We ran r2SCAN+rVV10 shifted to the HSE06 gap on NpTlBr6 (R-3, No. 148) and found that its refractive index at long wavelengths is 2.25, its electronic permittivity is 5.05, its refractive index at 589 nm is 2.32, its birefringence at long wavelengths is 0.032, its birefringence at 589 nm is 0.177 and its onset of direct absorption at 1 per μm is 1.51 eV.
We ran DFT (r2SCAN) on Mo6NbTa (Amm2, No. 38) and found that its mean Bader charge (Ta) is 0.48 e, its mean Bader charge (Nb) is 0.57 e and its mean Bader charge (Mo) is -0.18 e.
When Mn2Ca2O7 (P-1, No. 2) is calculated with hybrid DFT (HSE06), the calculated least direct gap is 3.11 eV.
When InZnNd (P63/mmc, No. 194) is calculated with DFT (r2SCAN), the absorption of a small sphere in water (400 to 700 nm) is 16 μm²/μm³ and the absorption of a small sphere in water (700 to 1350 nm) is 7.1 μm²/μm³.
We ran DFT (r2SCAN) on Ba6Au3Ga (P21/m) and found that its sizes of spin moments (with spin-orbit coupling, Ga) is 0.26 μB.
We ran r2SCAN+U on OsTi10La13O42 (R3, No. 146) and found that its formation energy is -3.54 eV/atom.
We ran DFT (r2SCAN) on La2Au6Ga3 (R-3c) and found that its plasma frequency is 2.54 eV, its rms Fermi velocity is 3.10 ×10⁵ m/s, its resistivity times mean free path is 26.0 ×10⁻¹⁶ Ω m², its lowest plasma frequency is 2.38 eV, its highest plasma frequency is 2.82 eV and its resistivity times mean free path along best axis is 22.5 ×10⁻¹⁶ Ω m².
When positive charge carriers (holes) in As2SeS2 (R-3m, No. 166) is calculated with r2SCAN + SOC (remark: The undoped crystal's own electrons and holes change the coefficient by 10 μV/K or more up to 10¹⁹ per cm³ at 900 K, and the second set's often at heavier doping and lower temperature too. Those values hang on the gap, and on giving electrons and holes the same relaxation time. r2SCAN usually makes a gap too narrow. HSE06 gives these bands a gap of 1.16 eV), the highest power factor over relaxation time (300 K) is 26 ×10¹⁰ W/(m K² s) and the highest power factor over relaxation time (600 K) is 62 ×10¹⁰ W/(m K² s).
We ran r2SCAN+rVV10 on La6As5S (C2/m, No. 12) and found that its band centre from the Fermi level (filled shells, As 4p) is -2.26 eV, its electrons per atom (filled shells, S 3p) is 4.6 and its band centre from the Fermi level (filled shells, S 3p) is -4.09 eV.
We ran DFT-PBEsol on Li2BaTe2 (I4/mmm, No. 139) and found that its formation energy is -1.31 eV/atom.
When ZnCaSr (P4/nmm, No. 129) is calculated with DFT (r2SCAN), the width of hyperbolic range is 0.00 eV and the mean interband ε2 from 800 to 2500 nm is 25.
We ran DFT (r2SCAN) on pyrochlore Ru2Lu2O7 and found that its bulk modulus is 216 GPa.
We ran DFT (r2SCAN) on NaPd3Hg5 (P6/mmm) and found that its shear modulus is 9 GPa and its Young's modulus is 27 GPa.
We ran r2SCAN+rVV10 on P-421c Pd4Se(100) on R-3m Ba3V2O8(01-12) and found that its shortest distance across is 2.04 Å and its interface dipole is 1.55 eV.
When ZnCdMg6O8 (P4/mmm, No. 123) is calculated with DFT (r2SCAN), the elastic constant (C11) is 276 GPa, the elastic constant (C12) is 107 GPa, the elastic constant (C13) is 108 GPa, the elastic constant (C33) is 287 GPa, the elastic constant (C44) is 122 GPa and the elastic constant (C66) is 119 GPa.
We ran DFT (r2SCAN) on Ba2Pt4In3Ge (P-4m2) and found that its formation energy is -0.77 eV/atom.
When CaPb2SnTe2Se2 (P4/mmm) is calculated with r2SCAN+rVV10, the bulk modulus is 49 GPa.
We ran r2SCAN+rVV10 on OsY7Br12 (R-3, No. 148) and found that its states at the Fermi level per eV per atom of its element (Y 4d) is 0.43, its states at the Fermi level per eV per atom of its element (Os 5d) is 0.028 and its states at the Fermi level per eV per atom of its element (Br 4p) is 0.019.
When a copper monovacancy (V_{Cu}) in GaCuLa2Se5 (Cmc21, No. 36) is calculated with r2SCAN+rVV10 with HSE06 band edges, the transition level above valence band (0/-1) is 0.03 eV and the transition level below conduction band (0/-1) is 1.37 eV.
We ran DFT-PBEsol on Fe2Pb2OS2F2 (I4/mmm, No. 139) and found that its magnetic moment is 0.79 μB/atom.
When Zn2Sc5Te (I4/mcm, No. 140) is calculated with DFT (r2SCAN), the electrons per atom (filled shells, Sc 3d) is 2.0, the band centre from the Fermi level (filled shells, Sc 3d) is -1.44 eV, the electrons per atom (filled shells, Zn 3d) is 9.9, the band centre from the Fermi level (filled shells, Zn 3d) is -7.27 eV, the electrons per atom (filled shells, Te 5s) is 1.7 and the band centre from the Fermi level (filled shells, Te 5s) is -12.96 eV.
When the (10-1) surface of MnGe2F6 (P21/c) (ending in F over F and F) is calculated with r2SCAN+U, the surface energy is 0.35 J/m2.
We ran DFT-PBEsol on BaSrMg2Si2 (P4mm) and found that its volume is 26.3 Å³/atom.
When SmAsO4 (I41/a) is calculated with r2SCAN shifted to the HSE06 gap, the refractive index at long wavelengths is 1.87, the electronic permittivity is 3.51, the refractive index at 589 nm is 1.90, the birefringence at long wavelengths is 0.025, the birefringence at 589 nm is 0.026 and the Abbe number is 55.
When a (101) slab of chiolite Al3Na5F14 (outermost layer F, subsurface F and F, from the bulk band edges) is calculated with hybrid DFT (HSE06), the surface electron affinity is 1.34 eV.
When a (100) slab of CaKRbH4 (I4mm, No. 107) (4.4 Å film) is calculated with DFT-PBEsol, the surface electron affinity is 0.79 eV.
When FeMnY2O6 (P21/c, No. 14) (start: r²SCAN+U) is calculated with G0W0 from r2SCAN+U, the band gap by G0W0 from r2SCAN+U is 2.19 eV, the least direct gap within one spin by G0W0 from r2SCAN+U is 2.45 eV, the splitting of the conduction edge between the spins by G0W0 from r2SCAN+U is 0.00 eV and the splitting of the valence edge between the spins by G0W0 from r2SCAN+U is 0.00 eV.
When NaCl-type ZrSe is calculated with DFT (r2SCAN), the magnetic moment is 0.00 μB/atom.
When EuH4P2O8 (P1, No. 1) is calculated with r2SCAN+rVV10, the electrons per atom (filled shells, P 3p) is 0.8, the band centre from the valence band top (filled shells, P 3p) is -9.64 eV, the electrons per atom (filled shells, O 2p) is 4.3 and the band centre from the valence band top (filled shells, O 2p) is -7.66 eV.
When FeB-type zirconium monosilicide is calculated with DFT (r2SCAN), the thermal pressure at 300 K (a) is 3.3 MPa/K, the thermal pressure at 300 K (b) is 3.3 MPa/K and the thermal pressure at 300 K (c) is 3.2 MPa/K.
We ran DFT (r2SCAN) on InZn2La (Cmcm, No. 63) and found that its nearest neighbours (Zn–Zn) is 2.53 Å, its nearest neighbours (Zn–In) is 2.88 Å and its nearest neighbours (La–Zn) is 3.18 Å.
We ran DFT (r2SCAN) on HfAuB (Cmcm) and found that its colour CIELAB (L*) is 74, its colour CIELAB (a*) is 4, its colour CIELAB (b*) is 4 and its colour CIELAB (C*) is 5.